Simulation summary

Compound & Space group & Method & Result \\
\hline
Ir$_4$Mg$_2$CdSi & Fmm2, no. 42 & hybrid DFT (HSE06) & unit cell volume (32 atoms) 461.8 Å³ \\
GeSb2Se2Te2 & I-4m2 & DFT (r2SCAN) & unit cell volume (Z = 2) 398.5 Å³ \\